Computed values

## orthorhombic Ga2BPAs2 in Imm2
LDA results
unit-cell volume (12 atoms): 218.7 Å³

## tetragonal CeNbO4
r²SCAN+U results
unit-cell volume: 332.4 Å³
number of formula units Z: 4

## Pt4Si3Ge in Pm
HSE06 results
unit-cell volume (8 atoms): 122.1 Å³

## monteponite (CdO)
SevenNet-0 (machine-learned potential) results
unit-cell volume (8 atoms): 109.5 Å³
volume per atom: 13.68 Å³

## orthorhombic Y2AlInN4 in Pmm2
r2SCAN results
unit-cell volume: 101.4 Å³
number of atoms in the cell: 8

## rhombohedral Sr2MgV2O8 in R-3m
r2SCAN results
unit-cell volume (hexagonal axes): 524.2 Å³
number of formula units Z: 3

## delta-MoN in P63mc
PET-MAD-S 1.6 (machine-learned potential) results
unit-cell volume: 161.0 Å³
number of formula units Z: 8

## rhombohedral In4Al3N6Sb in R3m
SOGGA results
unit-cell volume (hexagonal axes, Z = 3): 636.8 Å³